Calculations on tetragonal Cs₂NaSnOF₅ [#107] with r²SCAN yield a conduction-band effective mass of 0.58 m_0.

Calculations on monoclinic PbIn₂UCl₈ [#10] with r2SCAN+rVV10 yield a modulus of the U atomic spin moment with SO coupling of 1.77 μ_B and a total spin magnetization with SOC of 1.90 μB per formula unit.

Calculations on tetragonal Gd₂MoO₂ [#139] with PBEsol+SOC yield a near-Fermi-level density of states (DOS, window half-width ≈ 0.4 eV) of 0.721 states/eV per atom, a maximum atom-resolved spin moment of 6.761 μ_B and a magnitude of the largest atomic orbital magnetic moment of 0.031 μ_B.

With Boltzmann equation in r2SCAN+rVV10, we obtain for monoclinic CaGd₂Te₄ [#10] an off-diagonal share of the lattice thermal conductivity at 300 K from r2SCAN Boltzmann transport of 2.47 % and a r2SCAN BTE mode-averaged phonon linewidth normalized by frequency at 300 K of 1.15 %.

With PET-MAD-S 1.6 (machine-learned potential), we obtain for HfRh2Al5 [I4/mmm] a ΔH_f of -0.77 eV per atom.

Calculations on Na3VSe4 [P-43m] with r2SCAN+rVV10 yield an EFG tensor eigenvalue V_zz for Na of -0.99 ×10²¹ V/m², a η of the EFG at Na of 0.00, an unsigned quadrupole coupling constant (QCC) of Na of 2.50 MHz, a highest zero-field quadrupole resonance frequency of the Na nuclei of 1.25 MHz, an EFG tensor eigenvalue V_zz for V of 0.00 ×10²¹ V/m² and an EFG tensor eigenvalue V_zz for Se of 5.97 ×10²¹ V/m².

With GGA-PBEsol, we obtain for monoclinic BiO₂ [#15] (under biaxial strain of -3% in the (100) plane) (remark: doubtful) a hole eff. mass (directional harmonic avg.) of 1.292 m_0.

With r2SCAN+rVV10, we obtain for SnS2 [Fd-3m] a ΔH_f of -0.52 eV per atom. When SnS2 (P-3m1) is measured, the formation enthalpy is -167 kJ/mol, or -0.577 eV/atom (298 K).

Calculations on AgInGaBi [F-43m] with r²SCAN yield a volume of 23.9 A^3/atom.

Calculations on Na2InAcI6 [R3] with r2SCAN+rVV10 yield a number of 5p electrons per iodine atom in filled states of 5.4 and an iodine 5p band centre (filled states only, valence band top at zero) of -1.86 eV.

Calculations on orthorhombic Ga₂SnGeS₆ [#43] with r2SCAN+rVV10 yield a conduction-band effective mass of 0.57 m_0.

With r2SCAN+rVV10, we obtain for triclinic C₂₀H₂₄CoN₁₄O₄ [#2] a mean Bader basin volume V_Bader of Co of 9.2 Å^3, a mean Bader basin volume V_Bader of C of 9.6 Å^3, a mean Bader basin volume V_Bader of O of 17.7 Å^3, a mean Bader basin volume V_Bader of N of 13.2 Å^3 and a mean Bader basin volume V_Bader of H of 4.8 Å^3.

Calculations on cubic ZrO₂(110)/monoclinic TaON(100) with r2SCAN+rVV10 with HSE06 band edges yield a hole barrier from the film into the substrate of -0.07 eV and an electron barrier from the substrate into the film of 1.85 eV.

With LDA, we obtain for trigonal In₃Cu₂Co₂Sb₃ [#156] (remark: doubtful: it includes the strain energy of another functional's geometry) a ΔH_f of -0.01 eV per atom.

Calculations on Pm-3m YbHg(111) on P-3m1 BaMg2P2(0001) with r2SCAN+rVV10 with HSE06 band edges (remark: this method failed a lab check: a barrier's change between two metals on one substrate) yield a φ_Bn of 0.30 eV and a φ_Bp of 1.46 eV.

Calculations on tetragonal Co₂CrS₄ [#111] with LDA (remark: doubtful) yield a ΔH_f of -0.62 eV per atom.